Simulation summary

CrNdOSe2 [C2/m]
functional: r²SCAN
elastic constant (C46): 0.5 GPa

Ir3YP2 [C2/m]
functional: r²SCAN
formation energy: -0.97 eV per atom